DFT results

| formula | symmetry | method | result |
|---|---|---|---|
| Mg4Ag2In3 | No. 2 | DFT (r2SCAN) | field gradient Vzz (Ag) 0.66 ×10²¹ V/m²; field gradient's asymmetry (Ag) 0.85 |
| C15 PrFe2 | - | DFT (r2SCAN) | field gradient Vzz (Pr) 0.00 ×10²¹ V/m²; field gradient Vzz (Fe) -6.58 ×10²¹ V/m²; field gradient's asymmetry (Fe) 0.00 |
| Sc11Rh4Al9 | No. 65 | DFT (r2SCAN) | field gradient Vzz (Rh) 12.9 ×10²¹ V/m²; field gradient's asymmetry (Rh) 0.78 |
| Ag2GaS3 | No. 9 | DFT (r2SCAN) | field gradient Vzz (Ga) -2.55 ×10²¹ V/m²; field gradient's asymmetry (Ga) 0.72; quadrupole coupling size (Ga) 10.5 MHz; highest NQR line (Ga) 5.71 MHz |